Calculated properties

Compound & Symmetry & Case & Method & Remark & RPBE energy of H2 fragments coadsorbed on neighboring sites [eV] \\
\hline
Ni15Zn12Al2As2 (nickel zinc aluminum arsenide) & #166 & (0001) surface & RPBE & on (0001), next to As and Ni & 0.98 \\